ScInBiO₂ (I4mm)
functional: DFT-LDA
remark: doubtful: the cell and its end members may not have kept one structure
Sc₂BiO₂–In₂BiO₂ mixing energy (I4/mmm endmembers as reference): 10.07 meV atom⁻¹